First-principles data

Formula; Symmetry; Method; Result
Mg30MnFeO32; Pmmm; r²SCAN+U; "Mn-site V_zz -0.62 ×10²¹ V/m²; EFG asymmetry parameter η at the Mn site 0.47; Mn quadrupolar coupling constant C_Q (absolute value) 4.96 MHz; highest nuclear quadrupole resonance frequency of manganese 1.43 MHz; Fe-site V_zz 18.1 ×10²¹ V/m²; EFG asymmetry parameter η at the Fe site 0.03"
YMgCu4; F-43m; r2SCAN meta-GGA; "Y-site V_zz 0.00 ×10²¹ V/m²; Mg-site V_zz 0.00 ×10²¹ V/m²; Cu-site V_zz -4.46 ×10²¹ V/m²; EFG asymmetry parameter η at the Cu site 0.00; Cu quadrupolar coupling constant C_Q (absolute value) 23.7 MHz; highest nuclear quadrupole resonance frequency of copper 11.9 MHz"
Hf2NiPd; C2/m; r2SCAN meta-GGA; "Ni-site V_zz 4.81 ×10²¹ V/m²; EFG asymmetry parameter η at the Ni site 0.73; Ni quadrupolar coupling constant C_Q (absolute value) 18.8 MHz; highest nuclear quadrupole resonance frequency of nickel 10.2 MHz; Pd-site V_zz -8.44 ×10²¹ V/m²; EFG asymmetry parameter η at the Pd site 0.74"
Na2CaThSe4; P2/m; r²SCAN+rVV10; "Ca-site V_zz 0.71 ×10²¹ V/m²; EFG asymmetry parameter η at the Ca site 0.23; Ca quadrupolar coupling constant C_Q (absolute value) 0.705 MHz; highest nuclear quadrupole resonance frequency of calcium 0.150 MHz; Th-site V_zz -14.0 ×10²¹ V/m²; EFG asymmetry parameter η at the Th site 0.83"
Ba2Hf7O16; R-3; r2SCAN meta-GGA; "Ba-site V_zz -10.3 ×10²¹ V/m²; EFG asymmetry parameter η at the Ba site 0.00; Ba quadrupolar coupling constant C_Q (absolute value) 58.8 MHz; highest nuclear quadrupole resonance frequency of barium 29.4 MHz"
CsAu3Si; C2/m; r2SCAN meta-GGA; "Cs-site V_zz -11.9 ×10²¹ V/m²; EFG asymmetry parameter η at the Cs site 0.12; Cs quadrupolar coupling constant C_Q (absolute value) 0.987 MHz; highest nuclear quadrupole resonance frequency of cesium 0.211 MHz; Si-site V_zz 2.89 ×10²¹ V/m²; EFG asymmetry parameter η at the Si site 0.48"
Sr2MgTaO6; Fm-3m; r2SCAN meta-GGA; "Sr-site V_zz 0.00 ×10²¹ V/m²; Mg-site V_zz 0.00 ×10²¹ V/m²; Ta-site V_zz 0.00 ×10²¹ V/m²; O-site V_zz -3.35 ×10²¹ V/m²; EFG asymmetry parameter η at the O site 0.00; O quadrupolar coupling constant C_Q (absolute value) 2.07 MHz"
CuIBr3; P-1; r²SCAN+rVV10; "Cu-site V_zz -7.21 ×10²¹ V/m²; EFG asymmetry parameter η at the Cu site 0.13; Cu quadrupolar coupling constant C_Q (absolute value) 38.3 MHz; highest nuclear quadrupole resonance frequency of copper 19.2 MHz; I-site V_zz 141 ×10²¹ V/m²; EFG asymmetry parameter η at the I site 0.39"
NbRhCu; I4mm; r2SCAN meta-GGA; "Cu-site V_zz -0.59 ×10²¹ V/m²; EFG asymmetry parameter η at the Cu site 0.00; Cu quadrupolar coupling constant C_Q (absolute value) 3.12 MHz; highest nuclear quadrupole resonance frequency of copper 1.56 MHz"
Cs2MgHF3; Immm; r2SCAN meta-GGA; "Cs-site V_zz 2.94 ×10²¹ V/m²; EFG asymmetry parameter η at the Cs site 0.59; Cs quadrupolar coupling constant C_Q (absolute value) 0.244 MHz; highest nuclear quadrupole resonance frequency of cesium 0.050 MHz; Mg-site V_zz -1.88 ×10²¹ V/m²; EFG asymmetry parameter η at the Mg site 0.31"
TbFe3(BO3)4; R32; r²SCAN+U; "Fe-site V_zz -1.75 ×10²¹ V/m²; EFG asymmetry parameter η at the Fe site 0.23"
AgNi2VSe4; P-42m; r2SCAN meta-GGA; "Ag-site V_zz -5.88 ×10²¹ V/m²; EFG asymmetry parameter η at the Ag site 0.00; Ni-site V_zz -7.27 ×10²¹ V/m²; EFG asymmetry parameter η at the Ni site 0.21; Ni quadrupolar coupling constant C_Q (absolute value) 28.5 MHz; highest nuclear quadrupole resonance frequency of nickel 14.3 MHz"
C7H5NSSe; P21/c; r²SCAN+rVV10; "N-site V_zz -5.37 ×10²¹ V/m²; EFG asymmetry parameter η at the N site 0.50; N quadrupolar coupling constant C_Q (absolute value) 2.65 MHz; highest nuclear quadrupole resonance frequency of nitrogen 2.32 MHz; Se-site V_zz 51.5 ×10²¹ V/m²; EFG asymmetry parameter η at the Se site 0.44"
SrCa2Ag; P4mm; r2SCAN meta-GGA; "Sr-site V_zz -1.51 ×10²¹ V/m²; EFG asymmetry parameter η at the Sr site 0.00; Sr quadrupolar coupling constant C_Q (absolute value) 11.1 MHz; highest nuclear quadrupole resonance frequency of strontium 1.85 MHz; Ag-site V_zz -0.39 ×10²¹ V/m²; EFG asymmetry parameter η at the Ag site 0.00"
SrSb2B4O12; C2/c; r2SCAN meta-GGA; "Sr-site V_zz 5.75 ×10²¹ V/m²; EFG asymmetry parameter η at the Sr site 0.18; Sr quadrupolar coupling constant C_Q (absolute value) 42.4 MHz; highest nuclear quadrupole resonance frequency of strontium 7.05 MHz"
Sc2BiSe; R-3m; r2SCAN meta-GGA; "Sc-site V_zz -0.10 ×10²¹ V/m²; EFG asymmetry parameter η at the Sc site 0.00; Sc quadrupolar coupling constant C_Q (absolute value) 0.518 MHz; highest nuclear quadrupole resonance frequency of scandium 0.111 MHz; Bi-site V_zz -3.93 ×10²¹ V/m²; EFG asymmetry parameter η at the Bi site 0.00"
C24H16FeN10Se2; P-1; r²SCAN+rVV10; "Fe-site V_zz -2.88 ×10²¹ V/m²; EFG asymmetry parameter η at the Fe site 0.48; Se-site V_zz 57.0 ×10²¹ V/m²; EFG asymmetry parameter η at the Se site 0.04"
MoPdPt; Pmmn; r2SCAN meta-GGA; "Mo-site V_zz 2.21 ×10²¹ V/m²; Mo quadrupolar coupling constant C_Q (absolute value) 1.18 MHz; highest nuclear quadrupole resonance frequency of molybdenum 0.351 MHz; Pd-site V_zz -3.36 ×10²¹ V/m²; EFG asymmetry parameter η at the Pd site 0.58"
Tl3MnO6; R-3; r2SCAN meta-GGA; "Tl-site V_zz -14.9 ×10²¹ V/m²; EFG asymmetry parameter η at the Tl site 0.85"
rhombohedral CrBr3; -; r²SCAN+U+rVV10; "Cr-site V_zz 0.196 ×10²¹ V/m²; EFG asymmetry parameter η at the Cr site 0.00; Cr quadrupolar coupling constant C_Q (absolute value) 0.710 MHz; highest nuclear quadrupole resonance frequency of chromium 0.355 MHz; Br-site V_zz -28.4 ×10²¹ V/m²; EFG asymmetry parameter η at the Br site 0.27"
CsAsP2O8; P-3; r2SCAN meta-GGA; "Cs-site V_zz 3.82 ×10²¹ V/m²; EFG asymmetry parameter η at the Cs site 0.00; Cs quadrupolar coupling constant C_Q (absolute value) 0.317 MHz; highest nuclear quadrupole resonance frequency of cesium 0.068 MHz; As-site V_zz 0.59 ×10²¹ V/m²; EFG asymmetry parameter η at the As site 0.00"
langbeinite-type Rb2Cd2Be3F12; -; r2SCAN meta-GGA; "Be-site V_zz 0.037 ×10²¹ V/m²; EFG asymmetry parameter η at the Be site 0.76; Be quadrupolar coupling constant C_Q (absolute value) 0.047 MHz; highest nuclear quadrupole resonance frequency of beryllium 0.026 MHz"
Sr2PdTiO6; Fm-3m; r2SCAN meta-GGA; "Sr-site V_zz 0.00 ×10²¹ V/m²; Pd-site V_zz 0.00 ×10²¹ V/m²; Ti-site V_zz 0.00 ×10²¹ V/m²; O-site V_zz 12.2 ×10²¹ V/m²; EFG asymmetry parameter η at the O site 0.00; O quadrupolar coupling constant C_Q (absolute value) 7.58 MHz"
Na2CaBiH; P4/mmm; r2SCAN meta-GGA; "H-site V_zz 0.042 ×10²¹ V/m²; EFG asymmetry parameter η at the H site 0.00; H quadrupolar coupling constant C_Q (absolute value) 0.0029 MHz; highest nuclear quadrupole resonance frequency of hydrogen 0.0022 MHz"